Calculations on BiSiSe3 [R-3] with r2SCAN+rVV10 yield a net magnetic moment per formula unit of 0.00 μB. Calculations on Sr2TiCoO6 [P4/mmm] with PBEsol (remark: doubtful: the k-mesh, or the interpolation on it, may be too coarse) yield a magnetic moment of 1.57 μB per formula unit. Calculations on Ag4 O4 S1 Te1 [P213] with r2SCAN yield a total magnetic moment of 0.00 μB per formula unit. Calculations on Sn2Sb12P7 [P-3] with PBEsol yield a magnetic moment of 0.00 μB/formula unit. Calculations on CaZr4N5 [I4/m] with r2SCAN yield a total magnetic moment of 0.00 μB/formula unit. With PBE, we obtain for PrNi2B2C [I4/mmm] (remark: other calculations of this phase find no net moment) a magnetic moment of 2.05 μB per formula unit. With rVV10, we obtain for Ga4 Mn1 [Im-3m] (remark: not the ground state) a total spin moment of 0.61 μB per formula unit. Calculations on Lu3Ta12NbO36 [Pm] with r2SCAN (remark: the magnetic order is undecided) yield a magnetic moment of 2.00 μB/formula unit. With r2SCAN+D4, we obtain for Cl4 Nb1 O3 Ta1 [P1] a net magnetic moment per formula unit of 0.00 μB. Calculations on Be1 C2 Zr2 [P63/mmc] with r2SCAN yield a net moment per formula unit of 0.00 μB. With r2SCAN, we obtain for V5S9 [P-1] (remark: the magnetic order is undecided) a total spin moment per formula unit of 7.0 μB. With r2SCAN+rVV10, we obtain for Hf1 Te5 [Cmcm] a magnetic moment of 0.00 μB/formula unit. Calculations on Ti1 Zn2 [P6/mmm] with r2SCAN yield a net magnetic moment of 0.00 μB/formula unit. Calculations on V3MoO6 [R3] with HSE06 yield a total magnetic moment of 0.00 μB/formula unit. With r2SCAN, we obtain for O20 Sn3 Ta7 [C2/c] (remark: the magnetic order is undecided) a net moment per formula unit of 0.97 μB. Calculations on S6 Ta2 V1 [Cm] with r2SCAN+rVV10 yield a total magnetic moment per formula unit of 0.00 μB.